First-principles data

Q: What does DFT-r2SCAN give for monoclinic NbFe₂Pt₈ (space group C2/m)?
A: The ΔEf is -0.42 eV atom⁻¹.

Task: estimate the DFT-r2SCAN result for Hf7O8N4 (space group P-1).
Answer: ΔEf -3.06 eV atom⁻¹

Task: estimate the PET-OMat-S (machine-learned potential) result for orthorhombic Ti₆Mo₂AlCo₃ (space group Cmmm).
Answer: ΔEf -0.29 eV atom⁻¹

Q: What does r2SCAN+rVV10 give for monoclinic LaZnInTe₃ (space group P2₁/m)?
A: The ΔEf is -0.93 eV atom⁻¹.

Task: estimate the MS-PBEl result for tetragonal HfTa₂Mn₃ (space group I4/mmm) (I4/mmm order with 67% unlike pairs) (remark: doubtful: it includes the strain energy of another functional's geometry).
Answer: ΔEf -0.26 eV atom⁻¹

Task: estimate the DFT-r2SCAN result for hexagonal Ti₃Pd₃Ge₂Si (space group P-62m).
Answer: ΔEf -0.76 eV atom⁻¹

Q: What does DFT-PBEsol give for rhombohedral Y₂Ga₂AlSb₅ (space group R3m)?
A: The ΔEf is -0.21 eV atom⁻¹.

Task: estimate the rVV10 result for Bi2Sb2SeSTe4 (space group P2/m).
Answer: ΔEf -0.25 eV atom⁻¹